Q: What does r²SCAN give for rhombohedral Mg₃V₂O₈ (magnesium orthovanadate) in R3̄m?
A: The phonon entropy at 50 K is 5 J/(mol K), the phonon entropy at 100 K is 34 J/(mol K), the phonon entropy at 200 K is 120 J/(mol K), the phonon entropy at 298 K is 202 J/(mol K), the phonon entropy at 600 K is 387 J/(mol K) and the phonon entropy at 1000 K is 542 J/(mol K).